## RbKFe$_2$Cl$_6$ (No. 15)
r2SCAN+U+rVV10 results
E above hull: 88 meV/atom
D$_{calc}$: 2.52 g/cm3

## BaSr$_2$Ag (No. 62)
r²SCAN results
E above hull: 18 meV/atom
crystal binding energy relative to isolated atoms: 2.26 eV/atom
D$_{calc}$: 3.83 g/cm3

## AlSbO$_3$ (No. 148)
r2SCAN+rVV10 results
E above hull: 1 meV/atom
crystal binding energy relative to isolated atoms: 5.43 eV/atom
D$_{calc}$: 4.70 g/cm3
E$_{form}$ (SOC): -2.407 eV/atom

## LiCa$_2$CeTe$_4$ (No. 10)
r2SCAN+rVV10 results
E above hull: 28 meV/atom
crystal binding energy relative to isolated atoms: 4.25 eV/atom
D$_{calc}$: 4.84 g/cm3
E$_{form}$ (SOC): -1.673 eV/atom

## RbNbOI$_4$ (No. 5)
r2SCAN+rVV10 results
E above hull: 11 meV/atom
crystal binding energy relative to isolated atoms: 3.67 eV/atom
D$_{calc}$: 4.90 g/cm3
E$_{form}$ (SOC): -1.334 eV/atom

## Ca$_3$NBr$_3$ (No. 11)
r2SCAN+rVV10 results
E above hull: 22 meV/atom
crystal binding energy relative to isolated atoms: 4.19 eV/atom
D$_{calc}$: 3.65 g/cm3

## CuIrTaO$_6$ (No. 7)
r2SCAN+U results
E above hull: 71 meV/atom
D$_{calc}$: 8.96 g/cm3
E$_{form}$ (SOC): -1.728 eV/atom

## Cs$_2$CdMnBr$_6$ (No. 166)
r2SCAN+U+rVV10 results
E above hull: 11 meV/atom
D$_{calc}$: 4.65 g/cm3

## Rb2DyAcSe4 (P2/m)
r2SCAN+rVV10 results
remark: 4f levels left out
E above hull: 24 meV/atom
D$_{calc}$: 5.51 g/cm3

## FrNiAsO$_4$ (No. 148)
r2SCAN+U results
E above hull: 0.0 meV/atom
D$_{calc}$: 5.81 g/cm3
E$_{form}$ (SOC): -1.629 eV/atom

## CaZnSbF (P4/nmm)
r²SCAN results
E above hull: 44 meV/atom
crystal binding energy relative to isolated atoms: 3.65 eV/atom
D$_{calc}$: 5.13 g/cm3
E$_{form}$ (SOC): -1.901 eV/atom

## Nb(AsF$_6$)F$_4$ (No. 2)
r2SCAN+rVV10 results
E above hull: 0.0 meV/atom
crystal binding energy relative to isolated atoms: 4.37 eV/atom
D$_{calc}$: 3.59 g/cm3